Computed values

* intermetallic CaPtCu (Imma): DFT (r2SCAN) density of electronic states at εF 0.26 per eV per atom
* intermetallic Sr2Cu3Ga5 (Ibam): DFT (r2SCAN) density of electronic states at εF 0.37 per eV per atom